Computed values

CH7N9 (P21/c); r2SCAN+rVV10; calculated minimum vertical gap between the valence and conduction bands 4.91 eV
KTi2Br6 (C2/m); HSE06; calculated minimum vertical gap between the valence and conduction bands 0.80 eV
C12H8CdN2O3S2 (P-1); HSE06; calculated minimum vertical gap between the valence and conduction bands 3.50 eV; calculated SOC-corrected band gap 3.35 eV
SrGa2S4 (Fddd); AM05; calculated minimum vertical gap between the valence and conduction bands 2.90 eV